ScInGaAlO6 in R3, no. 146, 1 + 1 superlattice; HSE03; theoretical band gap 4.53 eV
NaBH3 in C2/m, no. 12, element: Na, temperature: 600, vacancies: 2; PET-MAD corrected by r2SCAN, by classical dynamics; log₁₀ D*(Na) (value or upper bound, 600 K, 2% Na vacancies, MD with a DFT-corrected MLIP) -6.34 cm²/s; log₁₀ of the 600 K Na ionic conductivity σ (Na vacancy fraction 2%, may be an upper limit) -1.36 log₁₀ of S/cm; Na diffusion activation energy Ea (2% of Na sites vacant, MD with a DFT-corrected MLIP) 0.62 eV
CoFe2O4 in Imma, transition: Curie; r2SCAN+U fit to orders, Monte Carlo; TC (energy-mapping method) 713 K; vs lab value: CoFe2O4 (Fd-3m): Curie temperature = 793 K (bulk)
Mg6SbPN2 in R32; r²SCAN; formation enthalpy -0.80 eV atom⁻¹
CeRuN2H in P4/mmm, no. 123; r²SCAN (remark: the magnetic order is undecided); magnetization M 0.19 μB/atom
Zr4PtGa12 in Im-3m; r²SCAN; theoretical band gap 0.00 eV
Cs2RaBaBr6 in Fm-3m, no. 225; G₀W₀@r2SCAN (with r2SCAN's spin-orbit coupling added); theoretical min. direct gap (G0W0, incl. SOC) 6.76 eV; theoretical difference between the direct and fundamental band gaps (G0W0+SOC) 0.00 eV
Zr2NCl2 in R-3m, no. 166; r2SCAN+rVV10; volume 17.9 Å3/atom
Cs2SeF6 in Fm-3m, no. 225; r2SCAN+rVV10; calculated density 4.23 g/cc; formation energy ΔEcp relative to the most competing phases 16 meV per atom; E_coh per atom 3.51 eV atom⁻¹
GeS, atomically thin sheet; MACE-MPA-0 (machine-learned potential); frequency of the lowest Γ-point optical mode (negative values denote imaginary frequencies) 82.75 cm-1
ZrSnS4 in P2/m, no. 10, atomically thin sheet, 1 layer; HSE06; theoretical band gap 1.19 eV
KNa3Si4 in Cc, no. 9; r²SCAN; calculated density 1.78 g/cc; formation energy ΔEcp relative to the most competing phases 13 meV per atom; E_coh per atom 2.92 eV atom⁻¹
KSiHS in C2/m; r2SCAN+rVV10; formation enthalpy -0.76 eV atom⁻¹
Mn2GeO5 in P-1, no. 2; r2SCAN+U+rVV10 (remark: the magnetic order is undecided); magnetization M 1.00 μB/atom
LiCdBO3 in P-1; HSE06; theoretical band gap 4.26 eV
BaB2O2(OH)2 in C2/m, no. 12; r²SCAN; formation enthalpy -1.97 eV atom⁻¹